CrOCl in Pmmn
functional: rev-vdW-DF2
unit-cell volume: 94.54 Å³
number of formula units Z: 2

Ge5S4Se in I4/mmm
functional: PET-OMAD-S (machine-learned potential)
unit-cell volume: 390.9 Å³
number of formula units Z: 2

Pr4SiTe3 in I4/mmm
functional: r²SCAN+rVV10
unit-cell volume: 508.5 Å³
number of atoms in the cell: 16

hafnium manganese antimonide HfMnSb in F-43m
functional: r2SCAN
unit-cell volume (12 atoms): 244.9 Å³
volume per atom: 20.41 Å³

titanium silicide Ti2Si5 in Cmcm
functional: r2SCAN
unit-cell volume (Z = 4): 447.2 Å³

In5P2AsBi2 in R3m
functional: r2SCAN
unit-cell volume (hexagonal axes): 931.6 Å³
number of atoms in the cell: 30

IrPt7 in Fm-3m
functional: r2SCAN
unit-cell volume: 484.5 Å³
number of atoms in the cell: 32

Mn2NaAsS in P3m1
functional: r2SCAN
unit-cell volume: 103.4 Å³
number of formula units Z: 1
volume per atom: 20.68 Å³

cesium lithium mercury telluride CsLiHgTe2 in Cmme
functional: PET-MAD-S 1.6 (machine-learned potential)
unit-cell volume: 740.1 Å³
number of atoms in the cell: 20
volume per atom: 37.00 Å³

NiSO4 in Cmcm
functional: PBE0
unit-cell volume (24 atoms): 259.7 Å³

barium neodymium aluminum oxide Ba2NdAlO5 in P21
functional: HSE06
unit-cell volume: 304.0 Å³
number of formula units Z: 2

Ge3Si in P-4m2
functional: GFN1-xTB (tight binding)
unit-cell volume: 94.87 Å³
number of formula units Z: 1

Ti-Mo-Al compound TiMo2Al in P4/mmm
functional: AM05
unit-cell volume: 61.47 Å³
number of atoms in the cell: 4

CuAl2PN4 in Pmn21
functional: r2SCAN
unit-cell volume: 160.2 Å³
number of atoms in the cell: 16

V-Co-Be compound VCo3Be2 in Cmmm
functional: r2SCAN
unit-cell volume (Z = 2): 116.2 Å³

La-Y-Pd-Sn compound LaYPd4Sn2 in R-3m
functional: r2SCAN
unit-cell volume (hexagonal axes): 503.8 Å³
number of formula units Z: 3
volume per atom: 20.99 Å³